Computed values

Compound	Symmetry	Case	Functional	Remark	Result
W7MoSe16	P-6m2	F on Se's site, site 6n at 0.5 0.5 0.37, in the growth that favours it most	r²SCAN+rVV10 with HSE06 band edges	-	charge-state +1 formation energy (EF at the VB maximum) 1.15 eV; charge-state 0 formation energy (EF at the VB maximum) 1.75 eV; charge-state -1 formation energy (EF at the VB maximum) 3.16 eV
Cu2CdSnSe2S2	C2	N on S's site, in the growth that favours it most	r²SCAN with HSE06 band edges	-	charge-state 0 formation energy (EF at the VB maximum) 3.27 eV; charge-state -1 formation energy (EF at the VB maximum) 3.36 eV
stannite Cu2CdSiTe4	I-42m	interstitial H, in the growth that favours it most	r²SCAN+rVV10 with HSE06 band edges	-	charge-state +1 formation energy (EF at the VB maximum) 1.36 eV; charge-state -1 formation energy (EF at the VB maximum) 2.19 eV
chalcopyrite AGSe	-	native Ag interstitial, in the growth that favours it most	r²SCAN+rVV10 with HSE06 band edges	-	charge-state +1 formation energy (EF at the VB maximum) 0.36 eV; charge-state 0 formation energy (EF at the VB maximum) 1.79 eV
ordered AlAs0.5P0.5	P-4m2	P-on-Al antisite, in the growth that favours it most	r²SCAN with HSE06 band edges	-	charge-state +2 formation energy (EF at the VB maximum) -0.06 eV; charge-state +1 formation energy (EF at the VB maximum) 0.89 eV; charge-state 0 formation energy (EF at the VB maximum) 2.25 eV; charge-state -1 formation energy (EF at the VB maximum) 4.36 eV; charge-state -2 formation energy (EF at the VB maximum) 6.85 eV
Hf2Pd2AlSb	I-42d	Al vacancy defect, in the growth that favours it most	r²SCAN with HSE06 band edges	-	charge-state -3 formation energy (EF at the VB maximum) 5.74 eV
SrMg2S3	P-3m1	Sr vacancy defect, in the growth that favours it most	r²SCAN with HSE06 band edges	further charges may be stable	charge-state +4 formation energy (EF at the VB maximum) 0.02 eV; charge-state +2 formation energy (EF at the VB maximum) -0.23 eV; charge-state +1 formation energy (EF at the VB maximum) 0.98 eV; charge-state 0 formation energy (EF at the VB maximum) 1.33 eV; charge-state -2 formation energy (EF at the VB maximum) 2.88 eV
indium gallium zinc oxide (ZnInGaO4)	R3m	substitutional K on the In site, in the growth that favours it most	r²SCAN with HSE06 band edges	further charges may be stable	charge-state -1 formation energy (EF at the VB maximum) 5.98 eV; charge-state -2 formation energy (EF at the VB maximum) 7.20 eV
paratellurite (tellurium dioxide)	-	substitutional Sb on the Te site, in the growth that favours it most	r²SCAN with HSE06 band edges	-	charge-state +1 formation energy (EF at the VB maximum) 0.26 eV; charge-state 0 formation energy (EF at the VB maximum) 1.38 eV; charge-state -1 formation energy (EF at the VB maximum) 2.62 eV
Ag2MgSnS4	I-4	substitutional Tm on the Ag site, site 2c at 0 0.5 0.25, in the growth that favours it most	r²SCAN with HSE06 band edges	-	charge-state +2 formation energy (EF at the VB maximum) 0.04 eV; charge-state 0 formation energy (EF at the VB maximum) 3.01 eV
AgSnO(AsO4)	C2/c	H interstitial, in equilibrium with the phases into which the crystal would decompose	r²SCAN with HSE06 band edges	-	charge-state +1 formation energy (EF at the VB maximum) -0.66 eV; charge-state 0 formation energy (EF at the VB maximum) 1.59 eV
K4(H2P2O7)2·H2O	C2/c	Sr on K's site, site 8f at 0.22 0.41 0.37, in the growth that favours it most	r²SCAN with HSE06 band edges	further charges may be stable	charge-state +1 formation energy (EF at the VB maximum) -2.63 eV
Al2GeSe	I-42d	substitutional Ho on the Al site, in the growth that favours it most	r²SCAN with HSE06 band edges	-	charge-state +2 formation energy (EF at the VB maximum) 1.44 eV; charge-state +1 formation energy (EF at the VB maximum) 1.79 eV; charge-state 0 formation energy (EF at the VB maximum) 2.16 eV; charge-state -1 formation energy (EF at the VB maximum) 4.29 eV; charge-state -2 formation energy (EF at the VB maximum) 6.65 eV
α-germanium monotelluride	-	substitutional B on the Ge site, in the growth that favours it most	r²SCAN+rVV10 with HSE06 band edges	-	charge-state +1 formation energy (EF at the VB maximum) 1.90 eV; charge-state 0 formation energy (EF at the VB maximum) 2.22 eV; charge-state -1 formation energy (EF at the VB maximum) 2.86 eV
rock-salt ScN	Fm-3m	Zn on Sc's site, in the growth that favours it most	r²SCAN with HSE06 band edges	-	charge-state 0 formation energy (EF at the VB maximum) 2.62 eV; charge-state -1 formation energy (EF at the VB maximum) 2.63 eV
BaCu6Ge2S8	Pbcm	substitutional N on the S site, site 4d at 0.42 0.77 0.25, in the growth that favours it most	r²SCAN with HSE06 band edges	further charges may be stable	charge-state 0 formation energy (EF at the VB maximum) 2.81 eV; charge-state -1 formation energy (EF at the VB maximum) 3.11 eV
hafnium disulphide (HfS2)	R-3m	substitutional Nb on the Hf site, in the growth that favours it most	r²SCAN+rVV10 with HSE06 band edges	-	charge-state +1 formation energy (EF at the VB maximum) -0.21 eV; charge-state 0 formation energy (EF at the VB maximum) 0.74 eV; charge-state -1 formation energy (EF at the VB maximum) 2.38 eV
NASICON-type NaHf2(AsO4)3	-	Hf-on-Na antisite, in the growth that favours it most	r²SCAN with HSE06 band edges	-	charge-state +3 formation energy (EF at the VB maximum) -4.26 eV; charge-state +2 formation energy (EF at the VB maximum) -1.24 eV; charge-state 0 formation energy (EF at the VB maximum) 5.33 eV; charge-state -1 formation energy (EF at the VB maximum) 8.50 eV
CdGaON	Pca21	substitutional Ho on the Cd site, in equilibrium with the phases into which the crystal would decompose	r²SCAN with HSE06 band edges	-	charge-state +1 formation energy (EF at the VB maximum) -0.38 eV; charge-state 0 formation energy (EF at the VB maximum) 1.25 eV
eulytine-type BGO	-	native O interstitial, in the growth that favours it most	r²SCAN with HSE06 band edges	further charges may be stable	charge-state +1 formation energy (EF at the VB maximum) 1.75 eV; charge-state 0 formation energy (EF at the VB maximum) 2.56 eV; charge-state -1 formation energy (EF at the VB maximum) 4.54 eV; charge-state -2 formation energy (EF at the VB maximum) 6.28 eV
Cd5TeSe4	P3m1	Se vacancy, site 1a at 0 0 0.12, in the growth that favours it most	r²SCAN+rVV10 with HSE06 band edges	further charges may be stable	charge-state +2 formation energy (EF at the VB maximum) 0.95 eV; charge-state +1 formation energy (EF at the VB maximum) 1.63 eV; charge-state 0 formation energy (EF at the VB maximum) 1.33 eV
YAgSe2	P212121	Se vacancy, site 4a at 0.23 0.59 0.73, in the growth that favours it most	r²SCAN with HSE06 band edges	further charges may be stable	charge-state +2 formation energy (EF at the VB maximum) 1.14 eV; charge-state 0 formation energy (EF at the VB maximum) 2.54 eV
Cd4BeSe5	I-4	substitutional In on the Cd site, in the growth that favours it most	r²SCAN+rVV10 with HSE06 band edges	-	charge-state +1 formation energy (EF at the VB maximum) -1.24 eV; charge-state 0 formation energy (EF at the VB maximum) 0.71 eV; charge-state -1 formation energy (EF at the VB maximum) 3.29 eV
ScInS2	R-3m	substitutional Ni on the Sc site, in the growth that favours it most	r²SCAN with HSE06 band edges	further charges may be stable	charge-state -1 formation energy (EF at the VB maximum) 2.04 eV; charge-state -2 formation energy (EF at the VB maximum) 2.46 eV; charge-state -3 formation energy (EF at the VB maximum) 2.72 eV